Calculated properties

ordered Mg0.8Zn0.2S [#119]; r²SCAN; unit cell volume 440.7 Å³; number of atoms in the cell 20; volume per atom 22.04 Å³